CsNaO2Cl in Cm by DFT (r2SCAN) → unit-cell volume (Z = 2) 227.9 Å³, volume per atom 22.79 Å³